Q: What does DFT-PBEsol give for KLiNb2O6 [R32, #155]?
A: The unit-cell volume (hexagonal axes) is 357.1 Å³, the number of formula units Z is 3 and the volume per atom is 11.90 Å³.

Task: estimate the MACE-MPA-0 (machine-learned potential) result for bcc Fe [Im-3m].
Answer: unit cell volume (2 atoms) 23.80 Å³

Q: What does r2SCAN+rVV10 give for NpH3F9 [Cc, #9]?
A: The volume of the conventional unit cell is 733.7 Å³ and the number of atoms in the cell is 52.

Task: estimate the r2SCAN+rVV10 result for InGaAl2Br8 [P-3m1, #164].
Answer: volume of the conventional unit cell 463.9 Å³ and number of atoms in the cell 12

Task: estimate the DFT-PBEsol result for CsRb2KH4 [Cmmm, #65].
Answer: volume of the conventional unit cell 417.3 Å³ and number of formula units Z 2

Q: What does DFT-PBEsol give for Ni2AuSn2 [P3m1, #156]?
A: The volume of the conventional unit cell is 83.34 Å³, the number of formula units Z is 1 and the volume per atom is 16.67 Å³.

Task: estimate the DFT-PBEsol result for ScInSSe [R3m, #160].
Answer: unit cell volume (hexagonal axes) 275.4 Å³ and number of formula units Z 3

Task: estimate the HSE06+D3 result for Zr2TiS4Se2 [P3m1, #156].
Answer: unit cell volume (Z = 1) 205.7 Å³

Task: estimate the DFT (LDA) result for Heusler LiPd2Ge [Fm-3m].
Answer: volume of the conventional unit cell (16 atoms) 208.4 Å³

Task: estimate the BLYP result for Na7Co2O6 [C2/c, #15].
Answer: cell volume 900.0 Å³, number of atoms in the cell 60 and volume per atom 15.00 Å³

Task: estimate the DFT-HSE06 result for NbAl6 [C2/m].
Answer: volume of the conventional unit cell (14 atoms) 231.7 Å³

Task: estimate the r2SCAN+rVV10 result for KBiSe2 [R-3m].
Answer: unit cell volume (hexagonal axes) 358.8 Å³ and number of atoms in the cell 12

Q: What does DFT-r2SCAN give for CuFeS2 [I-42d, #122]?
A: The cell volume V is 288.0 Å³ and the number of formula units Z is 4.

Task: estimate the CHGNet 0.3.0 (machine-learned potential) result for LiAlBiNbO6 [Pm, #6] (remark: doubtful: it relaxed to a cell whose proportions differ from the given one's by over 8%).
Answer: conventional cell volume (Z = 1) 127.1 Å³ and volume per atom 12.71 Å³

Q: What does r2SCAN+rVV10 give for NbIrSe4 [Cm, #8]?
A: The unit-cell volume is 262.8 Å³ and the number of atoms in the cell is 12.

Task: estimate the DFT-PBEsol result for CuAu-ordered Ga2AsP.
Answer: conventional cell volume (4 atoms) 87.11 Å³

Q: What does DFT-PBEsol give for SrAl2HfO6 [R32, #155]?
A: The volume of the conventional unit cell (hexagonal axes) is 306.4 Å³, the number of atoms in the cell is 30 and the volume per atom is 10.21 Å³.

Q: What does r2SCAN+rVV10 give for YNi4As2 [P42/mnm, #136]?
A: The volume of the conventional unit cell is 192.2 Å³, the number of formula units Z is 2 and the volume per atom is 13.73 Å³.

Q: What does PET-MAD-S 1.6 (machine-learned potential) give for Al3B5C [Amm2, #38]?
A: The cell volume (Z = 2) is 150.0 Å³.

Q: What does r2SCAN+rVV10 give for CoPd3Sn4 [P-3m1, #164]?
A: The cell volume is 151.9 Å³ and the number of formula units Z is 1.

Q: What does DFT-r2SCAN give for Cs2Ge2TeSeS4 [P1, #1]?
A: The unit cell volume is 356.8 Å³ and the number of formula units Z is 1.

Task: estimate the DFT-r2SCAN result for GaAl3Sb4 [R3m, #160].
Answer: volume of the unit cell (hexagonal axes) 703.6 Å³, number of formula units Z 3 and volume per atom 29.32 Å³

Task: estimate the DFT-PBEsol result for Cd3P2 [P-3m1, #164].
Answer: unit cell volume (5 atoms) 104.0 Å³ and volume per atom 20.80 Å³

Q: What does DFT-r2SCAN give for Li5AuO4 [C2/m, #12]?
A: The cell volume V is 202.6 Å³, the number of atoms in the cell is 20 and the volume per atom is 10.13 Å³.